First-principles data

Within r²SCAN+U, VSrLi₂Cl₆ (space group R3) is found to have an energy above the convex hull of 53 meV atom⁻¹ and a D_calc of 2.66 g/cm^3.
Within r²SCAN+U, Pu₂AcRb₃O₉ (space group C2) is found to have an energy above the convex hull of 56 meV atom⁻¹ and a D_calc of 7.07 g/cm^3.
Within DFT (r2SCAN), gamma-SnF₂ is found to have an energy above the convex hull of 8 meV atom⁻¹, a cohesive energy E_c of 4.07 eV/atom, a D_calc of 4.74 g/cm^3 and a formation energy with SOC of -2.387 eV/atom. Measurements on SnF2 (C2/c) find a cohesive energy of 3.81 eV per atom (heats of formation), a density of 4.85 g/cm³ (293 K) and a formation enthalpy of -648.5 kJ/mol (298.15 K).
CuHgGeF6 (space group C2) was studied in DFT (r2SCAN), where its energy above the convex hull equals 45 meV atom⁻¹, its cohesive energy E_c equals 3.55 eV/atom, its D_calc equals 4.32 g/cm^3, its formation energy with SOC equals -2.048 eV/atom and its N(E_F) including spin-orbit coupling equals 0.51 per eV per atom.
Within r²SCAN+rVV10, AgY₅Se₈ (space group F4̄3m) is found to have an energy above the convex hull of 64 meV atom⁻¹, a cohesive energy E_c of 5.23 eV/atom and a D_calc of 4.84 g/cm^3.
PbS3O10 (space group Pbcn) was studied in DFT (r2SCAN), where its energy above the convex hull equals 0.0 meV atom⁻¹, its cohesive energy E_c equals 4.22 eV/atom, its D_calc equals 4.00 g/cm^3 and its formation energy with SOC equals -1.327 eV/atom.
Within r²SCAN+rVV10, AgCsPSe₃ (space group P2₁/c) is found to have an energy above the convex hull of 0.0 meV atom⁻¹, a cohesive energy E_c of 3.23 eV/atom and a D_calc of 4.78 g/cm^3.
Within r²SCAN+rVV10, Pa₂RbBr₁₁ (space group I4/mcm) is found to have an energy above the convex hull of 58 meV atom⁻¹, a cohesive energy E_c of 3.80 eV/atom, a D_calc of 3.96 g/cm^3 and a formation energy with SOC of -1.608 eV/atom.
Within DFT (r2SCAN), scheelite-type AgIO₄ is found to have an energy above the convex hull of 147 meV atom⁻¹, a cohesive energy E_c of 2.71 eV/atom, a D_calc of 5.82 g/cm^3 and a formation energy with SOC of -0.110 eV/atom. In the lab, it shows a density of 5.57 g/cm³.
CsK2AlAs2 (space group Ibam) was studied in r²SCAN+rVV10, where its energy above the convex hull equals 52 meV atom⁻¹, its cohesive energy E_c equals 2.72 eV/atom and its D_calc equals 3.22 g/cm^3.
Within r²SCAN+rVV10, C₁₀H₂₄CdCl₂N₄S₂ (space group P1̄) is found to have an energy above the convex hull of 109 meV atom⁻¹, a cohesive energy E_c of 4.06 eV/atom and a D_calc of 1.69 g/cm^3.
UDy₂Rb₂S₆ (space group C2/m) was studied in r²SCAN+rVV10 (remark: 4f levels left out), where its energy above the convex hull equals 7 meV atom⁻¹, its D_calc equals 4.76 g/cm^3 and its net magnetic moment excluding 4f moments equals 0.00 μB per formula unit.
Within r²SCAN+rVV10, C₁₆H₆S₆ (space group P2₁/c) is found to have an energy above the convex hull of 234 meV atom⁻¹, a cohesive energy E_c of 5.40 eV/atom and a D_calc of 1.83 g/cm^3.
C₂₄H₃₆CoN₂O₈ (space group P1) was studied in r²SCAN+rVV10, where its energy above the convex hull equals 138 meV atom⁻¹, its cohesive energy E_c equals 4.65 eV/atom and its D_calc equals 1.46 g/cm^3.
Tl₂RbAsBr₆ (space group R3̄) was studied in r²SCAN+rVV10, where its energy above the convex hull equals 69 meV atom⁻¹, its cohesive energy E_c equals 2.68 eV/atom, its D_calc equals 4.88 g/cm^3 and its formation energy with SOC equals -0.894 eV/atom.
Within r²SCAN+rVV10, RbCmTe4 (space group P4/nbm) is found to have an energy above the convex hull of 0.0 meV atom⁻¹, a cohesive energy E_c of 3.57 eV/atom, a D_calc of 6.54 g/cm^3, a total magnetic moment of 0.00 μB per formula unit and a formation energy with SOC of -1.052 eV/atom.
Within DFT (r2SCAN), AgCrZrS4 (space group P2/m) is found to have an energy above the convex hull of 33 meV atom⁻¹, a cohesive energy E_c of 4.57 eV/atom and a D_calc of 4.41 g/cm^3.
Within r²SCAN+rVV10, CdC4O4·2H2O (space group P21/c) is found to have an energy above the convex hull of 207 meV atom⁻¹, a cohesive energy E_c of 4.78 eV/atom and a D_calc of 2.95 g/cm^3.
ScMn₂BiO₆ (space group R3) was studied in r²SCAN+U, where its energy above the convex hull equals 74 meV atom⁻¹, its D_calc equals 6.52 g/cm^3 and its formation energy with SOC equals -2.228 eV/atom.
Within r²SCAN+rVV10, SbH₂Cl₆ (space group C2/c) is found to have an energy above the convex hull of 63 meV atom⁻¹, a cohesive energy E_c of 2.47 eV/atom, a D_calc of 2.62 g/cm^3 and a formation energy with SOC of -0.761 eV/atom.
Within r²SCAN+U, BaGa2UBr8 (space group P2/m) is found to have an energy above the convex hull of 134 meV atom⁻¹ and a D_calc of 4.09 g/cm^3.
Within DFT (r2SCAN), Na2GeOS2 (space group Cmc21) is found to have an energy above the convex hull of 0.0 meV atom⁻¹, a cohesive energy E_c of 3.80 eV/atom and a D_calc of 2.64 g/cm^3.
Within r²SCAN+U+rVV10, AlCu₂Cl₆ (space group P1̄) is found to have an energy above the convex hull of 48 meV atom⁻¹ and a D_calc of 2.80 g/cm^3.
MgCaB₁₄ (space group Imma) was studied in DFT (r2SCAN), where its energy above the convex hull equals 22 meV atom⁻¹, its cohesive energy E_c equals 5.92 eV/atom and its D_calc equals 2.75 g/cm^3.